Calculated properties

ZrFe4Al8 (I4/mmm) by r²SCAN → Fermi-level density of states 0.42 per eV per atom
Zr4CoCu (P4/mcc) by r²SCAN → Fermi-level density of states 0.96 per eV per atom